Simulation summary

## perovskite TaSrO2N (I4/mcm, no. 140), holes in the valence band
r2SCAN + SOC results
remark: The undoped crystal's own electrons and holes change the coefficient by 10 μV/K or more up to 10¹⁸ per cm³ at 900 K, and the second set's often at heavier doping and lower temperature too. Those values hang on the gap, and on giving electrons and holes the same relaxation time. r2SCAN usually makes a gap too narrow. HSE06 gives these bands a gap of 1.94 eV
max. power factor/τ (T = 300 K): 17 ×10¹⁰ W/(m K² s)
max. power factor/τ (T = 600 K): 49 ×10¹⁰ W/(m K² s)
max. power factor/τ (T = 900 K): 81 ×10¹⁰ W/(m K² s)